DFT results

* Zn2SSe (P-4m2), +1.6% biaxial strain in the (001) plane: DD-RSH-CAM theoretical electronic band gap 3.39 eV
* Rh2PdSb (P4/mmm): DFT-r2SCAN theoretical electronic band gap 0.00 eV
* Sc3Pd2Zn3Si (P-62m, #189): DFT-HSE06 theoretical electronic band gap 0.00 eV
* Ta2Mo2S7Se (P3m1, #156): r2SCAN-L theoretical electronic band gap 0.00 eV